1. Nb2TiTa2C5 (R3m, no. 160): rMS-RPBEl unit cell volume (hexagonal axes, Z = 3) 329.6 Å³, volume per atom 10.99 Å³
2. SrPbSn2O6 (P4_2/mcm, no. 132): r²SCAN conventional cell volume (20 atoms) 268.5 Å³